Simulation summary

a-Si23.1Ca17B3.5O32.1N24.2 by r²SCAN+rVV10 (remark: a learned potential made the glass) → mean bond length 2.059 Å, formation energy -2.287 eV/atom